r2SCAN run on Ca1 Cd2 F6 (No. 136) finished: 4d orbital population per Cd atom (occupied states) = 10, mean energy of the filled cadmium 4d states measured from the valence band edge = -4.67 eV, 2p orbital population per F atom (occupied states) = 5.8, mean energy of the filled fluorine 2p states measured from the valence band edge = -1.64 eV
r2SCAN run on Fe1 K1 Rh1 S3 (No. 11) finished: 3p orbital population per K atom (occupied states) = 6.0, mean energy of the filled potassium 3p states measured from the valence band edge = -14.53 eV, 3d orbital population per Fe atom (occupied states) = 6.5, mean energy of the filled iron 3d states measured from the valence band edge = -3.46 eV, 4d orbital population per Rh atom (occupied states) = 7.8, mean energy of the filled rhodium 4d states measured from the valence band edge = -3.06 eV
r2SCAN run on Ni1 P3 V2 (No. 12) finished: 3d orbital population per V atom (occupied states) = 4.0, occupied V 3d band center relative to the Fermi level = -2.16 eV, 3d orbital population per Ni atom (occupied states) = 8.8, occupied Ni 3d band center relative to the Fermi level = -2.66 eV, 3p orbital population per P atom (occupied states) = 3.7, occupied P 3p band center relative to the Fermi level = -4.11 eV
r2SCAN run on Cd1 Cs2 O4 Sn1 (No. 82) finished: 5p orbital population per Cs atom (occupied states) = 5.9, mean energy of the filled cesium 5p states measured from the valence band edge = -7.03 eV, 4d orbital population per Cd atom (occupied states) = 10, mean energy of the filled cadmium 4d states measured from the valence band edge = -6.16 eV, 5s orbital population per Sn atom (occupied states) = 0.6, mean energy of the filled tin 5s states measured from the valence band edge = -5.22 eV
r2SCAN run on Mg1 Ti3 (No. 187) finished: 3d orbital population per Ti atom (occupied states) = 3.0, occupied Ti 3d band center relative to the Fermi level = -1.22 eV
r2SCAN+rVV10 run on La8 Sb5 Sn1 (No. 82) finished: 5p orbital population per Sn atom (occupied states) = 2.9, occupied Sn 5p band center relative to the Fermi level = -1.55 eV, 5s orbital population per Sb atom (occupied states) = 1.5, occupied Sb 5s band center relative to the Fermi level = -9.29 eV, 5p orbital population per Sb atom (occupied states) = 3.6, occupied Sb 5p band center relative to the Fermi level = -2.58 eV
r2SCAN run on K3 O6 Pa1 Pb2 (No. 164) finished: 6d orbital population per Pa atom (occupied states) = 1.7, mean energy of the filled protactinium 6d states measured from the valence band edge = -2.57 eV, 5f orbital population per Pa atom (occupied states) = 1.5, mean energy of the filled protactinium 5f states measured from the valence band edge = -1.59 eV, 2p orbital population per O atom (occupied states) = 4.8, mean energy of the filled oxygen 2p states measured from the valence band edge = -1.66 eV
r2SCAN+rVV10 run on CuC3N3H4Cl (No. 2) finished: 3d orbital population per Cu atom (occupied states) = 9.7, mean energy of the filled copper 3d states measured from the valence band edge = -0.75 eV, 2p orbital population per C atom (occupied states) = 2.3, mean energy of the filled carbon 2p states measured from the valence band edge = -7.06 eV, 2p orbital population per N atom (occupied states) = 2.8, mean energy of the filled nitrogen 2p states measured from the valence band edge = -6.19 eV
r2SCAN run on Bi1 O9 Sm1 W2 (No. 62) finished: 5d orbital population per Sm atom (occupied states) = 1.1, mean energy of the filled samarium 5d states measured from the valence band edge = -3.37 eV, 6s orbital population per Bi atom (occupied states) = 1.8, mean energy of the filled bismuth 6s states measured from the valence band edge = -7.89 eV, 6p orbital population per Bi atom (occupied states) = 1.3, mean energy of the filled bismuth 6p states measured from the valence band edge = -2.97 eV
r2SCAN run on H1 O12 P4 Tb1 (No. 14) finished: 2p orbital population per O atom (occupied states) = 5.0, mean energy of the filled oxygen 2p states measured from the valence band edge = -2.80 eV
r2SCAN run on Cu3 Ho3 Sb4 (No. 220) finished: 5d orbital population per Ho atom (occupied states) = 2.2, mean energy of the filled holmium 5d states measured from the valence band edge = -2.87 eV, 3d orbital population per Cu atom (occupied states) = 9.7, mean energy of the filled copper 3d states measured from the valence band edge = -3.62 eV, 5s orbital population per Sb atom (occupied states) = 1.6, mean energy of the filled antimony 5s states measured from the valence band edge = -9.58 eV
r2SCAN run on HfAl4C4 (P-3m1) finished: 5d orbital population per Hf atom (occupied states) = 2.7, 3p orbital population per Al atom (occupied states) = 1.5, 2p orbital population per C atom (occupied states) = 3.8, occupied C 2p band center relative to the Fermi level = -2.93 eV
r2SCAN+rVV10 run on C12H11IO (No. 2) finished: 2p orbital population per C atom (occupied states) = 2.8, mean energy of the filled carbon 2p states measured from the valence band edge = -4.57 eV, 1s orbital population per H atom (occupied states) = 0.7, mean energy of the filled hydrogen 1s states measured from the valence band edge = -5.43 eV, 2p orbital population per O atom (occupied states) = 4.3, mean energy of the filled oxygen 2p states measured from the valence band edge = -3.55 eV
r2SCAN+rVV10 run on S12 Sn5 Ti3 (No. 6) finished: 3d orbital population per Ti atom (occupied states) = 2.5, mean energy of the filled titanium 3d states measured from the valence band edge = -3.19 eV, 5s orbital population per Sn atom (occupied states) = 1.7, mean energy of the filled tin 5s states measured from the valence band edge = -5.77 eV, 5p orbital population per Sn atom (occupied states) = 1.8, 3p orbital population per S atom (occupied states) = 4.6
r2SCAN run on Cu1 Ni5 Pt4 (No. 12) finished: 3d orbital population per Ni atom (occupied states) = 8.7, occupied Ni 3d band center relative to the Fermi level = -2.05 eV, 5d orbital population per Pt atom (occupied states) = 9.0, occupied Pt 5d band center relative to the Fermi level = -3.68 eV, 3d orbital population per Cu atom (occupied states) = 9.7, occupied Cu 3d band center relative to the Fermi level = -2.62 eV
r2SCAN+U run on F6 Fe1 Li1 Rb2 (No. 225) finished: 4p orbital population per Rb atom (occupied states) = 6.0, mean energy of the filled rubidium 4p states measured from the valence band edge = -7.03 eV, 3d orbital population per Fe atom (occupied states) = 5.5, mean energy of the filled iron 3d states measured from the valence band edge = -5.01 eV, 2p orbital population per F atom (occupied states) = 5.8, mean energy of the filled fluorine 2p states measured from the valence band edge = -1.83 eV
r2SCAN+rVV10 run on C16H14K2N6O5 (No. 5) finished: 2p orbital population per N atom (occupied states) = 3.1, mean energy of the filled nitrogen 2p states measured from the valence band edge = -4.31 eV, 1s orbital population per H atom (occupied states) = 0.6, mean energy of the filled hydrogen 1s states measured from the valence band edge = -5.74 eV
r2SCAN run on Au5 Ca2 Ge3 (No. 72) finished: 5d orbital population per Au atom (occupied states) = 9.7, occupied Au 5d band center relative to the Fermi level = -4.99 eV, 4s orbital population per Ge atom (occupied states) = 1.7, occupied Ge 4s band center relative to the Fermi level = -8.83 eV, 4p orbital population per Ge atom (occupied states) = 3.3, occupied Ge 4p band center relative to the Fermi level = -3.53 eV
r2SCAN run on 6H-Ba3HoRu2O9 finished: 5p orbital population per Ba atom (occupied states) = 5.9, mean energy of the filled barium 5p states measured from the valence band edge = -12.10 eV, 5d orbital population per Ho atom (occupied states) = 1.4, mean energy of the filled holmium 5d states measured from the valence band edge = -3.85 eV, 4d orbital population per Ru atom (occupied states) = 5.7, mean energy of the filled ruthenium 4d states measured from the valence band edge = -4.38 eV
r2SCAN run on CeCo4B4-type DyRh4B4 finished: 5d orbital population per Dy atom (occupied states) = 2.0, occupied Dy 5d band center relative to the Fermi level = -3.62 eV, 4d orbital population per Rh atom (occupied states) = 8.1, occupied Rh 4d band center relative to the Fermi level = -3.59 eV, 2p orbital population per B atom (occupied states) = 2.4, occupied B 2p band center relative to the Fermi level = -4.77 eV
r2SCAN run on Ag2 Ba1 F6 Zn1 (No. 14) finished: 2p orbital population per F atom (occupied states) = 5.8, mean energy of the filled fluorine 2p states measured from the valence band edge = -3.47 eV
r2SCAN run on MgAg4Al3 (C2/m) finished: 4d orbital population per Ag atom (occupied states) = 9.8, occupied Ag 4d band center relative to the Fermi level = -6.03 eV, 3p orbital population per Al atom (occupied states) = 2.7, occupied Al 3p band center relative to the Fermi level = -3.90 eV
r2SCAN run on Ca2 Pt4 Zn5 (No. 69) finished: 5d orbital population per Pt atom (occupied states) = 9.4, occupied Pt 5d band center relative to the Fermi level = -3.07 eV, 3d orbital population per Zn atom (occupied states) = 10, occupied Zn 3d band center relative to the Fermi level = -7.40 eV
r2SCAN run on Ag2 Al3 Hf1 Ir1 Zr2 (No. 38) finished: 5d orbital population per Hf atom (occupied states) = 3.0, occupied Hf 5d band center relative to the Fermi level = -2.12 eV, 4d orbital population per Zr atom (occupied states) = 3.0, occupied Zr 4d band center relative to the Fermi level = -1.87 eV, 5d orbital population per Ir atom (occupied states) = 8.0, occupied Ir 5d band center relative to the Fermi level = -3.31 eV
r2SCAN+rVV10 run on C17H17FO2 (No. 2) finished: 2p orbital population per F atom (occupied states) = 5.2, mean energy of the filled fluorine 2p states measured from the valence band edge = -6.10 eV
r2SCAN run on Ag2 I4 Mo1 O14 (No. 15) finished: 2p orbital population per O atom (occupied states) = 4.8, mean energy of the filled oxygen 2p states measured from the valence band edge = -3.52 eV
r2SCAN+rVV10 run on Cd2ZrF8·6H2O (C2/c) finished: 1s orbital population per H atom (occupied states) = 0.3, mean energy of the filled hydrogen 1s states measured from the valence band edge = -6.29 eV, 2p orbital population per F atom (occupied states) = 5.6, mean energy of the filled fluorine 2p states measured from the valence band edge = -2.35 eV
r2SCAN+U run on YFe3(BO3)4 (P3121) finished: 4d orbital population per Y atom (occupied states) = 1.1, mean energy of the filled yttrium 4d states measured from the valence band edge = -3.36 eV, 3d orbital population per Fe atom (occupied states) = 5.6, mean energy of the filled iron 3d states measured from the valence band edge = -5.83 eV, 2p orbital population per B atom (occupied states) = 1.0, mean energy of the filled boron 2p states measured from the valence band edge = -4.80 eV
r2SCAN+rVV10 run on Hg(AsF6)F (P21/c) finished: 5d orbital population per Hg atom (occupied states) = 9.9, mean energy of the filled mercury 5d states measured from the valence band edge = -3.32 eV, 4s orbital population per As atom (occupied states) = 0.6, mean energy of the filled arsenic 4s states measured from the valence band edge = -9.18 eV, 4p orbital population per As atom (occupied states) = 0.9, mean energy of the filled arsenic 4p states measured from the valence band edge = -5.39 eV
r2SCAN run on Al2 Pd3 (No. 139) finished: 4d orbital population per Pd atom (occupied states) = 9.4, occupied Pd 4d band center relative to the Fermi level = -3.62 eV, 3p orbital population per Al atom (occupied states) = 2.1, occupied Al 3p band center relative to the Fermi level = -4.22 eV
r2SCAN run on Ge4 Nb3 Sc2 (No. 62) finished: 3d orbital population per Sc atom (occupied states) = 1.9, occupied Sc 3d band center relative to the Fermi level = -1.88 eV, 4d orbital population per Nb atom (occupied states) = 4.4, occupied Nb 4d band center relative to the Fermi level = -2.18 eV, 4s orbital population per Ge atom (occupied states) = 1.3, occupied Ge 4s band center relative to the Fermi level = -9.12 eV
r2SCAN+rVV10 run on Ag2 Ca1 Cl6 Na2 (No. 12) finished: 4d orbital population per Ag atom (occupied states) = 9.9, mean energy of the filled silver 4d states measured from the valence band edge = -1.47 eV, 3p orbital population per Cl atom (occupied states) = 5.7, mean energy of the filled chlorine 3p states measured from the valence band edge = -2.44 eV